{"compound": "magnesium hydride", "space_group": "Pbca", "method": "r²SCAN", "volume of the conventional unit cell (Z = 8) [Å³]": 214.8, "volume per atom [Å³]": 8.950}
{"compound": "Sr2FeCrSe6", "space_group": "Fm-3m", "method": "PET-OMat-S (machine-learned potential)", "volume of the conventional unit cell (Z = 4) [Å³]": 965.6}
{"compound": "TaN", "space_group": "P63/mmc", "method": "LDA", "volume of the conventional unit cell [Å³]": 40.94, "number of atoms in the cell": 4, "volume per atom [Å³]": 10.23}
{"compound": "CsLi2GdI6", "space_group": "R-3", "method": "GGA-PBE", "volume of the conventional unit cell (hexagonal axes, Z = 3) [Å³]": 1406, "volume per atom [Å³]": 46.87}
{"compound": "rock-salt hafnium nitride", "method": "BLYP", "volume of the conventional unit cell [Å³]": 96.74, "number of formula units Z": 4}
{"compound": "magnesium gallium nitride Mg3Ga2N4", "space_group": "C2/m", "method": "r²SCAN", "volume of the conventional unit cell [Å³]": 202.0, "number of atoms in the cell": 18}
{"compound": "gadolinia", "space_group": "P-4m2", "method": "MACE-MPA-0 (machine-learned potential)", "volume of the conventional unit cell [Å³]": 83.55, "number of atoms in the cell": 5, "volume per atom [Å³]": 16.71}
{"compound": "scandium rhodium germanide ScRhGe", "space_group": "P-62m", "method": "r²SCAN", "volume of the conventional unit cell [Å³]": 147.6, "number of atoms in the cell": 9}
{"compound": "intermetallic Fe3PbSn2", "space_group": "P6/mmm", "method": "optPBE-vdW", "remark": "not the ground state", "volume of the conventional unit cell (Z = 1) [Å³]": 113.2, "volume per atom [Å³]": 18.87}
{"compound": "C13H16Ru", "space_group": "P-1", "method": "PET-OMAD-S+D3(BJ) (machine-learned potential)", "volume of the conventional unit cell [Å³]": 475.8, "number of formula units Z": 2}
{"compound": "Rb2PtAs2", "space_group": "Cmcm", "method": "HSEsol", "volume of the conventional unit cell [Å³]": 599.4, "number of atoms in the cell": 20, "volume per atom [Å³]": 29.97}
{"compound": "KRbRuO2Cl4", "space_group": "I-4m2", "method": "SCAN+rVV10", "volume of the conventional unit cell [Å³]": 421.0, "number of atoms in the cell": 18}